r2SCAN run on Ba2Mg2B2TeO10 (space group Cmce), at 600 K finished: frequency below which heat is carried (50%) = 68 cm-1, frequency below which heat is carried (90%) = 315 cm-1
r2SCAN+rVV10 run on SrCaTe2 (space group P4/mmm), at 300 K finished: frequency below which heat is carried (50%) = 53 cm-1, frequency below which heat is carried (90%) = 101 cm-1
r2SCAN run on Li2BaSiS4 (space group I-42m), at 600 K finished: frequency below which heat is carried (50%) = 48 cm-1, frequency below which heat is carried (90%) = 142 cm-1
r2SCAN+rVV10 run on Ge3Te2Se (space group P3m1), at 600 K finished: frequency below which heat is carried (50%) = 50 cm-1, frequency below which heat is carried (90%) = 112 cm-1
r2SCAN run on ZnBe3O4 (space group I-42m), at 300 K finished: frequency below which heat is carried (50%) = 101 cm-1, frequency below which heat is carried (90%) = 423 cm-1
r2SCAN+rVV10 run on SiTe2 (space group I-42d), at 300 K finished: frequency below which heat is carried (50%) = 35 cm-1, frequency below which heat is carried (90%) = 99 cm-1
r2SCAN run on Hf2TiNi2Rh2As4 (space group Pm), at 300 K finished: frequency below which heat is carried (50%) = 47 cm-1, frequency below which heat is carried (90%) = 88 cm-1
r2SCAN run on CuPN2 (space group I-42d), at 300 K finished: frequency below which heat is carried (50%) = 51 cm-1, frequency below which heat is carried (90%) = 276 cm-1
r2SCAN run on HfTiO4 (space group P-1), at 300 K finished: frequency below which heat is carried (50%) = 69 cm-1, frequency below which heat is carried (90%) = 299 cm-1
r2SCAN run on LiInF4 (space group Pbcn), at 300 K finished: frequency below which heat is carried (50%) = 62 cm-1, frequency below which heat is carried (90%) = 182 cm-1
r2SCAN+U run on FeSnF6 (space group P-1), at 300 K finished: frequency below which heat is carried (50%) = 58 cm-1, frequency below which heat is carried (90%) = 210 cm-1
r2SCAN run on ilmenite-type zinc metatitanate (space group R-3), at 600 K finished: frequency below which heat is carried (50%) = 75 cm-1, frequency below which heat is carried (90%) = 306 cm-1
r2SCAN+U run on BaCr(PO4)2 (space group C2/m), at 600 K finished: frequency below which heat is carried (50%) = 99 cm-1, frequency below which heat is carried (90%) = 411 cm-1
r2SCAN+rVV10 run on BaLa2S4 (space group Pnma), at 300 K finished: frequency below which heat is carried (50%) = 41 cm-1, frequency below which heat is carried (90%) = 101 cm-1
r2SCAN run on Mg2Cr3TiS8 (space group R-3m), at 600 K finished: frequency below which heat is carried (50%) = 58 cm-1, frequency below which heat is carried (90%) = 149 cm-1
r2SCAN+rVV10 run on ZnSnSbAs (space group Cc), at 600 K finished: frequency below which heat is carried (50%) = 32 cm-1, frequency below which heat is carried (90%) = 86 cm-1
r2SCAN run on CuInAl4S8 (space group R3m), at 300 K finished: frequency below which heat is carried (50%) = 45 cm-1, frequency below which heat is carried (90%) = 140 cm-1
r2SCAN run on discandium carbide (space group P-3m1), at 300 K finished: frequency below which heat is carried (50%) = 107 cm-1, frequency below which heat is carried (90%) = 187 cm-1
r2SCAN run on Ba3ZrF10 (space group Cmcm), at 300 K finished: frequency below which heat is carried (50%) = 51 cm-1, frequency below which heat is carried (90%) = 370 cm-1
r2SCAN run on cristobalite-like boron phosphate, at 300 K finished: frequency below which heat is carried (50%) = 136 cm-1, frequency below which heat is carried (90%) = 291 cm-1
r2SCAN+U run on FeCrF6 (space group R-3), at 300 K finished: frequency below which heat is carried (50%) = 81 cm-1, frequency below which heat is carried (90%) = 253 cm-1
r2SCAN run on Ba2Mn2OSe2F2 (space group I4/mmm), at 300 K finished: frequency below which heat is carried (50%) = 59 cm-1, frequency below which heat is carried (90%) = 208 cm-1
r2SCAN run on MnRh2S4 (space group Fd-3m), at 600 K finished: frequency below which heat is carried (50%) = 61 cm-1, frequency below which heat is carried (90%) = 120 cm-1
r2SCAN+rVV10 run on Ba2PtSe (space group R-3m), at 600 K finished: frequency below which heat is carried (50%) = 39 cm-1, frequency below which heat is carried (90%) = 89 cm-1